Simulation summary

Crystal	Functional	Remark	Result	measured
HgCdTe₂ (100) [zincblende (110)] deposited on cubic ZnS (110)	r2SCAN+rVV10 with HSE06 band edges	-	valence band lineup (film measured from the substrate) 1.26 eV; conduction band lineup (film measured from the substrate) -1.71 eV	-
ZrCl₂ (0001) deposited on Sr₂PdO₃ (001)	r2SCAN+rVV10 with HSE06 band edges	-	valence band lineup (film measured from the substrate) -0.280 eV; conduction band lineup (film measured from the substrate) -0.942 eV	-
NbFeSb (110) deposited on InP (110)	r2SCAN+rVV10 with HSE06 band edges	-	valence band lineup (film measured from the substrate) 0.820 eV; conduction band lineup (film measured from the substrate) 0.694 eV	-
AlInN₂ (100) [wurtzite (11-20)] deposited on RbLuO₂ (0001)	r2SCAN+rVV10 with HSE06 band edges	-	valence band lineup (film measured from the substrate) -1.74 eV; conduction band lineup (film measured from the substrate) -4.39 eV	-
Cu₃TaSe₄ (100) deposited on BaSnO₃ (100)	r2SCAN+rVV10 with HSE06 band edges	-	valence band lineup (film measured from the substrate) 1.26 eV; conduction band lineup (film measured from the substrate) 1.08 eV	-
Na₃OCl (100) deposited on CaMg₂N₂ (0001)	r2SCAN+rVV10 with HSE06 band edges	-	valence band lineup (film measured from the substrate) -2.15 eV; conduction band lineup (film measured from the substrate) -1.80 eV	-
GaP (110) deposited on Ge (110), coincidence cell 3	r2SCAN+rVV10 with HSE06 band edges	this method missed its lab check	valence band lineup (film measured from the substrate) -1.12 eV; conduction band lineup (film measured from the substrate) 0.42 eV	the interface of Ge with GaP: valence band offset = 0.8 eV (in size, photoemission), conduction band offset = 0.77 eV (GaP's edge is the higher, (110) face, amorphous Ge on GaP(110), photoemission)
I-42d AgInSe2(110) on I-42d AgInS2(110), fit 2	r2SCAN+rVV10 with HSE06 band edges	not checked against measurements	valence band lineup (film measured from the substrate) 0.51 eV; conduction band lineup (film measured from the substrate) -0.06 eV	-
Cmc21 Ag5SbS4(010) on P63/mmc BN(0001)	r2SCAN+rVV10 with HSE06 band edges	-	valence band lineup (film measured from the substrate) 0.41 eV; conduction band lineup (film measured from the substrate) -3.63 eV	-
LiBr (110) deposited on MgSc₂S₄ (110), coincidence cell 2	r2SCAN+rVV10 with HSE06 band edges	-	valence band lineup (film measured from the substrate) -0.371 eV; conduction band lineup (film measured from the substrate) 3.15 eV	-
RbHoS₂ (0001) deposited on CdBr₂ (0001)	r2SCAN+rVV10 with HSE06 band edges	4f levels left out	valence band lineup (film measured from the substrate) 3.61 eV; conduction band lineup (film measured from the substrate) 2.88 eV	-
LaInO₃ (110) deposited on GeSb₂Te₄ (0001)	r2SCAN+rVV10 with HSE06 band edges	-	valence band lineup (film measured from the substrate) -1.55 eV	-
AgAlTe₂ (110) deposited on CuInTe₂ (110), coincidence cell 3	r2SCAN+rVV10 with dielectric-dependent hybrid r2SCAN band edges	this method missed its lab check	valence band lineup (film measured from the substrate) -0.65 eV; conduction band lineup (film measured from the substrate) 0.86 eV	-
CaO (100) deposited on trigonal La₂O₃ (0001)	r2SCAN+rVV10 with HSE06 band edges	-	valence band lineup (film measured from the substrate) 0.586 eV; conduction band lineup (film measured from the substrate) 0.623 eV	-
GaP (110) deposited on cubic GeTe (100)	r2SCAN+rVV10 with HSE06 band edges	-	valence band lineup (film measured from the substrate) -1.16 eV; conduction band lineup (film measured from the substrate) 0.77 eV	-
ZnAl₂O₄ (110) deposited on tetragonal BaTiO₃ (110), coincidence cell 2	r2SCAN+rVV10 with HSE06 band edges	-	valence band lineup (film measured from the substrate) -0.172 eV; conduction band lineup (film measured from the substrate) 2.58 eV	-
CaO (100) deposited on RbTmO₂ (10-11), coincidence cell 2	r2SCAN+rVV10 with HSE06 band edges	4f levels left out	valence band lineup (film measured from the substrate) 1.25 eV; conduction band lineup (film measured from the substrate) 1.44 eV	-
HgCdTe₂ (100) [zincblende (110)] deposited on V₂O₅ (001)	r2SCAN+rVV10 with HSE06 band edges	-	valence band lineup (film measured from the substrate) 2.54 eV; conduction band lineup (film measured from the substrate) 0.138 eV	-
LiCl (100) deposited on K₃AuO (110), coincidence cell 2	r2SCAN+rVV10 with HSE06 band edges	-	valence band lineup (film measured from the substrate) -4.22 eV; conduction band lineup (film measured from the substrate) 2.27 eV	-
R-3m Sb2Te3(0001) on P-3m1 SrZn2P2(0001), fit 2	r2SCAN+rVV10 with HSE06 band edges	-	valence band lineup (film measured from the substrate) -0.0502 eV; conduction band lineup (film measured from the substrate) -1.28 eV	-
ZnSe₂ (110) deposited on AgGaTe₂ (110)	r2SCAN+rVV10 with HSE06 band edges	-	valence band lineup (film measured from the substrate) -0.289 eV; conduction band lineup (film measured from the substrate) 0.305 eV	-
P21/c HfO2(11-1) on P2/c ScTaO4(11-1)	r2SCAN+rVV10 with HSE06 band edges	-	valence band lineup (film measured from the substrate) 0.637 eV; conduction band lineup (film measured from the substrate) 0.509 eV	-
PtS₂ (0001) deposited on t-HfO₂ (101)	r2SCAN+rVV10 with HSE06 band edges	-	valence band lineup (film measured from the substrate) 1.77 eV; conduction band lineup (film measured from the substrate) -3.33 eV	-
trigonal SiO₂ (10-10) deposited on Cr₂O₃ (01-12)	r2SCAN+rVV10 with HSE06 band edges	-	valence band lineup (film measured from the substrate) -1.62 eV; conduction band lineup (film measured from the substrate) 1.70 eV	-